Simulation summary

compound, symmetry, method, bismuth electric field gradient (Vzz) [×10²¹ V/m²], Bi quadrupolar asymmetry parameter ηQ, magnitude of the Bi quadrupole coupling constant [MHz], frequency of the uppermost Bi NQR line [MHz], arsenic electric field gradient (Vzz) [×10²¹ V/m²], As quadrupolar asymmetry parameter ηQ
monoclinic Sc4BiAsTe2, P2/m, r²SCAN, -1.70, 0.34, 17.3, 2.86, -0.77, 0.16